Computed values

| formula | space group | method | result |
|---|---|---|---|
| cubic Al2 Li1 Sc1 | F-43m, #216 | r²SCAN+rVV10 | conventional cell volume (Z = 4) 269.1 Å³ |
| orthorhombic Au1 P2 | Cmmm, #65 | DFT (r2SCAN) | volume of the unit cell 114.6 Å³; number of formula units Z 2; volume per atom 19.10 Å³ |